According to r2SCAN-L, Nb5Mo [P4/mmm] has a cell volume (Z = 1) of 106.0 Å³ and a volume per atom of 17.67 Å³. At the HSE06 level, As1 Cu3 S2 Se2 [C2, monoclinic] shows a volume of the unit cell of 319.7 Å³ and a number of formula units Z of 2. According to r2SCAN, the iridium vanadium oxide Ir2VO6 [P42/mnm, tetragonal] has a cell volume V (18 atoms) of 186.7 Å³. At the SOGGA level, the radium palladium bromide RaPdBr6 [R-3m, rhombohedral] shows a unit cell volume (hexagonal axes, Z = 3) of 702.1 Å³. According to PET-OMat-S (machine-learned potential), intermetallic Ti6Co5Ir [Immm, orthorhombic] has a unit cell volume of 327.8 Å³ and a number of atoms in the cell of 24. At the OFR2 level, the lanthanum palladium germanide La2Pd2Ge [Immm, orthorhombic] shows a conventional cell volume of 220.8 Å³ and a number of formula units Z of 2. According to SevenNet-l3i5+D3(BJ) (machine-learned potential), Hf1 Na1 Nb1 O6 Pb1 [F-43m, cubic] has a unit cell volume of 537.6 Å³, a number of atoms in the cell of 40 and a volume per atom of 13.44 Å³. According to PBEsol, the rubidium potassium copper arsenide RbKCuAs [Ama2, orthorhombic] has a conventional cell volume (16 atoms) of 459.4 Å³. According to r2SCAN+rVV10, I2 O7 Pb2 [Pc, monoclinic] has a volume of the conventional unit cell of 378.8 Å³ and a number of formula units Z of 2. At the r2SCAN+rVV10 level, B1 Cs1 K2 P2 [C2/c, monoclinic] shows a unit-cell volume (24 atoms) of 746.9 Å³. According to PBEsol, the iridium indium boride Ir2In2B [C2/m, monoclinic] has a unit cell volume (10 atoms) of 156.8 Å³. According to r2SCAN, Tm6NpO12 [R-3] has a conventional cell volume (hexagonal axes) of 757.0 Å³, a number of atoms in the cell of 57 and a volume per atom of 13.28 Å³.